Simulation summary

DFT (r2SCAN) gives Cu as a dilute alloying solute in anti-CdI2-type dititanium oxide in No. 164 (remark: it replaces Ti) a heat of solution at saturation of 1.69 eV and a change of volume of 0.1 Å³ per solute atom.
r²SCAN+U gives monoclinic MgMn2AsO4 in No. 15 a field gradient Vzz (Mg) of 3.44 ×10²¹ V/m², a field gradient's asymmetry (Mg) of 0.30, a quadrupole coupling size (Mg) of 16.6 MHz, a highest NQR line (Mg) of 4.88 MHz, a field gradient Vzz (As) of -33.4 ×10²¹ V/m² and a field gradient's asymmetry (As) of 0.08.
PBEsol+DMFT predicts that L12 TaRh3 has a largest lasting moment of a d shell in the paramagnet of 0.047 μB, a largest instantaneous moment of a d shell of 1.263 μB and a mass enhancement of the quasiparticles of 1.127.
r²SCAN+U predicts that triclinic CaLaAgFeO6 in No. 1 has a bulk modulus of 124 GPa.
PET-MAD, harmonic, on a structure that the potential relaxed and DFT didn't predicts that monoclinic lanthanum tin tantalum oxide LaSnTaO6 in No. 14 has a lowest optical phonon at Γ (negative if imaginary) by a learned potential of 66 cm⁻¹, a highest phonon at Γ without the LO shift by a learned potential of 811 cm⁻¹, a lowest phonon among the waves that double the cell (negative if imaginary) by a learned potential of 40 cm⁻¹, a most imaginary phonon (negative, or 0 if there is none) by a learned potential of 0 cm⁻¹, a top of the phonon spectrum by a learned potential of 816 cm⁻¹ and a mean phonon frequency by a learned potential of 341 cm⁻¹.
DFT-PBEsol gives cubic intermetallic CeAg2Ga in No. 225 an elastic constant C12 of 79.27 GPa, an elastic constant C44 of 12.75 GPa, a Poisson's ratio (Hill average) of 0.429, a longitudinal speed of sound in a polycrystal of 3.474 km/s, a transverse speed of sound in a polycrystal of 1.225 km/s and an elastic Debye temperature of 152.6 K.
hybrid DFT (HSE06) gives triclinic C8H20NiO8 in No. 2 a calculated band gap of 6.1 eV.
DFT (r2SCAN) gives Zr8C5N3 in R-3m a unscreened plasma energy of free electrons of 5.66 eV, a least unscreened plasma energy over polarisations of 5.60 eV, a lowest plasmon of 15.47 eV, a sunlight absorbed by an opaque piece of 50 %, a daylight through a 10 nm film of 59 % and a width of hyperbolic range of 0.00 eV.